At the DFT (r2SCAN) level, Zn2Pt5Si [Pbam, orthorhombic] shows an elastic constant (C44) of 77.0 GPa, an elastic constant (C55) of 102 GPa and an elastic constant (C66) of 50.6 GPa.
According to DFT (r2SCAN), Cu3Cr8SnS16 [R3m] has an elastic constant (C11) of 151 GPa, an elastic constant (C12) of 69.9 GPa, an elastic constant (C13) of 62.2 GPa, an elastic constant (C33) of 150 GPa, an elastic constant (C44) of 34.9 GPa and an elastic constant (C14) of -5.5 GPa.
At the DFT (r2SCAN) level, Zn6Ti5Mg [Immm, orthorhombic] shows an elastic constant (C11) of 155 GPa, an elastic constant (C12) of 92.2 GPa, an elastic constant (C13) of 69.2 GPa, an elastic constant (C22) of 129 GPa, an elastic constant (C23) of 87.0 GPa and an elastic constant (C33) of 153 GPa.
At the DFT (r2SCAN) level, FeMn2 [C2/c, monoclinic] shows an elastic constant (C44) of 47.8 GPa, an elastic constant (C55) of 59.4 GPa, an elastic constant (C66) of 83.1 GPa, an elastic constant (C15) of 3.8 GPa, an elastic constant (C25) of -0.8 GPa and an elastic constant (C35) of -9.1 GPa.